## zeta-FeZn13
DFT-PBEsol results
cell volume V: 384.3 Å³
number of atoms in the cell: 28

## RbC2O2 (C2/m)
DFT-r2SCAN results
remark: doubtful: it relaxed to a cell whose proportions differ from the given one's by over 8%
cell volume V (20 atoms): 327.4 Å³